DFT (PBE) run on vanadous chloride (VCl2) in Fm-3m, #225 finished: density of states within about 0.2 eV of the Fermi energy = 0.815 states/eV per atom, average band velocity magnitude at E_F = 1.861 10⁵ m/s, degree of spin polarisation around E_F = 100 %, highest spin moment of any atom = 2.708 Bohr magnetons